First-principles data

KCu4S3 (space group P4/mmm) | r2SCAN+rVV10, from the Fermi surface | mean plasma frequency: 2.23 eV